[r2SCAN] Ca3MgO4 in P4/mmm: volume = 12.8 Å³ per atom
[r2SCAN with spin–orbit coupling] Sr3SbBO3 in P6_3/mmc, no. 194, conduction-band electrons: highest power factor over relaxation time (300 K) = 14 ×10¹⁰ W/(m K² s), highest power factor over relaxation time (600 K) = 38 ×10¹⁰ W/(m K² s), highest power factor over relaxation time (900 K) = 54 ×10¹⁰ W/(m K² s)
[vdW-DF-C09] TaAs in Cmcm, no. 63 (remark: doubtful: it includes the strain energy of another functional's geometry): formation energy = -0.45 eV per atom
[r2SCAN with spin–orbit coupling] Ga2SbS4 in P4/nnc, electrons: Seebeck coefficient at 300 K (doping 1e+18 per cm³) = -667 μV/K, Seebeck coefficient at 300 K (doping 1e+19 per cm³) = -469 μV/K, Seebeck coefficient at 300 K (doping 1e+20 per cm³) = -272 μV/K, Seebeck coefficient at 300 K (doping 1e+21 per cm³) = -82 μV/K
[HSE06] CsHg2InSe4 in I222: theoretical widest gap near the Fermi level = 2.464 eV, theoretical gap between filled and empty levels = 2.464 eV
[r2SCAN with HSE06 band edges] chalcopyrite BeSiAs2, H at an interstitial site: transition level above valence band (+1/-1) = 0.84 eV, transition level below conduction band (+1/-1) = 0.81 eV
[r2SCAN+rVV10] Al(001) on AlF3(01−12): spacing = 1.77 Å
[HSE06] CsLi2F3 in Immm, no. 71: lowest optical phonon at the zone centre (negative if imaginary) = 80.62 cm⁻¹
[PET-MAD-S 1.6 (machine-learned potential)] Ag2HgSiSe4 in I-42m: lowest optical phonon at the zone centre (negative if imaginary) = 17.91 cm⁻¹
[revTPSS] NaLa2TaO6 in P21/c, +2.4% biaxial strain in the (100) plane, other dimensions held: theoretical band gap = 4.12 eV
[r2SCAN] Zn2Sc2O5 in R3m: rms displacement along one axis at 298 K (Zn) = 0.084 Å, rms displacement along one axis at 298 K (Sc) = 0.077 Å, rms displacement along one axis at 298 K (O) = 0.081 Å
[r2SCAN+rVV10] C13H11FO4 in P-1, no. 2: elastic constant (C45) = 0.5 GPa, elastic constant (C46) = -2.6 GPa, elastic constant (C56) = 0.8 GPa
[r2SCAN+rVV10] C8H16N2O12Se2V2 in P-1, no. 2: electron mass (along c) = 28 m_e
[r2SCAN] Mg2ZrZn in Pmma: plasma frequency = 2.57 eV, rms Fermi velocity = 3.55 ×10⁵ m/s, resistivity times mean free path = 28.2 ×10⁻¹⁶ Ω m², lowest plasma frequency = 2.46 eV, highest plasma frequency = 2.71 eV, resistivity times mean free path along best axis = 25.9 ×10⁻¹⁶ Ω m²
[r2SCAN] Ba2AgGa4Sn3 in P-4m2, no. 115: plasma frequency = 3.56 eV, rms Fermi velocity = 5.36 ×10⁵ m/s, resistivity times mean free path = 25.1 ×10⁻¹⁶ Ω m², lowest plasma frequency = 1.59 eV, highest plasma frequency = 4.21 eV, resistivity times mean free path along best axis = 19.1 ×10⁻¹⁶ Ω m²
[r2SCAN] CdZnSn2As4 in I-4, no. 82, at 4.5 GPa: lowest optical phonon at the zone centre (negative if imaginary) = 45.01 cm⁻¹